r2SCAN gives MgO (space group R-3m) (at 300 K) a wavenumber below which vibrational modes carry 50% of the heat current of 225 1/cm and a wavenumber below which vibrational modes carry 90% of the heat current of 382 1/cm. r2SCAN gives BaSF (space group C2/m) (at 300 K) a wavenumber below which vibrational modes carry 50% of the heat current of 49 1/cm and a wavenumber below which vibrational modes carry 90% of the heat current of 143 1/cm. r2SCAN gives 1:2 ordered perovskite Ta2MgBa3O9 (at 600 K) a wavenumber below which vibrational modes carry 50% of the heat current of 72 1/cm and a wavenumber below which vibrational modes carry 90% of the heat current of 324 1/cm. r²SCAN+rVV10 predicts that Cs2Ga2As2O (space group C2/m) (at 300 K) has a wavenumber below which vibrational modes carry 50% of the heat current of 37 1/cm and a wavenumber below which vibrational modes carry 90% of the heat current of 123 1/cm. r2SCAN gives MgGeN2 (space group I-42d) (at 600 K) a wavenumber below which vibrational modes carry 50% of the heat current of 105 1/cm and a wavenumber below which vibrational modes carry 90% of the heat current of 257 1/cm. r2SCAN predicts that V3TlO8 (space group P21/m) (at 300 K) has a wavenumber below which vibrational modes carry 50% of the heat current of 115 1/cm and a wavenumber below which vibrational modes carry 90% of the heat current of 478 1/cm. r2SCAN gives LiH2PO3 (space group Pna21) (at 300 K) a wavenumber below which vibrational modes carry 90% of the heat current of 164 1/cm. r²SCAN+rVV10 predicts that BiSiSe3 (space group R-3) (at 600 K) has a wavenumber below which vibrational modes carry 50% of the heat current of 24 1/cm and a wavenumber below which vibrational modes carry 90% of the heat current of 69 1/cm. r2SCAN predicts that Al4Ga2O9 (space group P-3c1) (at 300 K) has a wavenumber below which vibrational modes carry 50% of the heat current of 107 1/cm and a wavenumber below which vibrational modes carry 90% of the heat current of 196 1/cm. r2SCAN predicts that Al4InCuS8 (space group R3m) (at 300 K) has a wavenumber below which vibrational modes carry 50% of the heat current of 45 1/cm and a wavenumber below which vibrational modes carry 90% of the heat current of 140 1/cm. r2SCAN predicts that FeCu2SiS4 (space group I-42m) (at 600 K) has a wavenumber below which vibrational modes carry 50% of the heat current of 42 1/cm and a wavenumber below which vibrational modes carry 90% of the heat current of 78 1/cm. r2SCAN gives BeTe (space group F-43m) (at 600 K) a wavenumber below which vibrational modes carry 50% of the heat current of 90 1/cm and a wavenumber below which vibrational modes carry 90% of the heat current of 126 1/cm.